Computed values

At the r²SCAN level, LaRh3Ga2 [P6/mmm] shows a net moment of 0.00 μB/formula unit.

According to r2SCAN+rVV10, Tl2PdI4 [P21/c] has a net magnetic moment per formula unit of 0.00 μB.

At the r2SCANh level, Ba2LaAgTi4O12 [Amm2] shows a magnetic moment of 0.00 μB per formula unit.

At the r2SCAN+rVV10 level, Na2Ca2(CO3)3 [Amm2] shows a total magnetic moment of 0.00 μB/formula unit.

At the OFR2 level, FeC2N2SeS [Cm] (remark: not the ground state) shows a total magnetic moment per formula unit of 4.00 μB.

According to r²SCAN, niobium monoxide [P4/m] (remark: the magnetic order is undecided) has a net magnetic moment of 0.13 μB/formula unit.

According to r²SCAN, YAgMgTe3 [R3m] has a total spin moment of 0.00 μB/formula unit.

At the r²SCAN level, Co2CuSi4 [R-3m] shows a magnetic moment of 0.00 μB/formula unit.

According to HSE, BiInO4 [Cmmm] has a magnetic moment per formula unit of 0.00 μB.

At the r²SCAN level, NbRuB2 [Pnma] shows a net magnetic moment of 0.00 μB/formula unit.

At the r2SCAN+rVV10 level, Cs2Sn2Se3 [I213] shows a net magnetic moment per formula unit of 0.00 μB.

According to r²SCAN, ScTiAu4 [P4/mmm] (remark: the magnetic order is undecided) has a magnetic moment of 0.00 μB per formula unit.

At the BEEF-vdW level, Mg4MnSe4Te [I-4] (remark: another spin order may be lower) shows a magnetic moment of 5.0 μB per formula unit.

According to r2SCAN+rVV10, PdBrCl [P21] has a net moment of 0.00 μB/formula unit.

At the r²SCAN level, Ni2AlSi [Fm-3m] shows a total spin moment of 0.00 μB/formula unit.

At the LAK level, Ba2CrNbSO5 [I4mm] (remark: not the ground state) shows a total magnetic moment per formula unit of 3.00 μB.